Calculated properties

GFN1-xTB (tight binding) predicts that tetragonal Pb5SSe3Te (#107) has a cell volume V of 545.0 Å³, a number of formula units Z of 2 and a volume per atom of 27.25 Å³.
r2SCAN+D4 gives HfSe2S (P21/m) a cell volume V of 180.6 Å³ and a number of atoms in the cell of 8.
GGA-PBE gives Pb2ZrTiO6 (Amm2) a cell volume V (20 atoms) of 283.9 Å³.
PET-OMat-S (machine-learned potential) gives monoclinic Al4Te5S (#8) a cell volume V of 676.3 Å³ and a number of formula units Z of 2.
r²SCAN predicts that HfPd2Mn (I4/mmm) has a cell volume V (8 atoms) of 129.5 Å³ and a volume per atom of 16.19 Å³.
r²SCAN predicts that monoclinic Na2ZrGeSe4 (#10) has a cell volume V (8 atoms) of 188.6 Å³.
r²SCAN gives orthorhombic ScZrGe3 (#59) a cell volume V (Z = 2) of 186.1 Å³.
r²SCAN predicts that rhombohedral In3Se2 (#166) has a cell volume V (hexagonal axes, Z = 3) of 404.8 Å³.
PET-OMAD-S (machine-learned potential) predicts that tetragonal ordered RuGe0.4Si0.6 (#123) has a cell volume V (10 atoms) of 127.7 Å³.
SCAN gives Au3AsSe3 (R3c) a cell volume V (hexagonal axes, Z = 6) of 998.9 Å³.
r2SCAN+rVV10 predicts that Mo5Si3Te3Se7S6 (Pm) has a cell volume V (Z = 2) of 1214 Å³.
r2SCANh predicts that triclinic Na4SiO4 (tetrasodium silicate) (#2) has a cell volume V of 225.5 Å³ and a number of formula units Z of 2.
PET-OMat-S (machine-learned potential) gives rhombohedral Zr2AuGa3 (#166) a cell volume V (hexagonal axes) of 320.9 Å³ and a number of atoms in the cell of 18.
GGA-PBEsol predicts that tetragonal CdSn2Se3 (#139) has a cell volume V (Z = 2) of 301.2 Å³ and a volume per atom of 25.10 Å³.
r²SCAN gives K2Mn3FeSb4 (Cmme) a cell volume V of 1099 Å³ and a number of atoms in the cell of 40.
r2SCAN+rVV10 gives tetragonal LaZnBi2 (#129) a cell volume V (Z = 2) of 221.6 Å³ and a volume per atom of 27.70 Å³.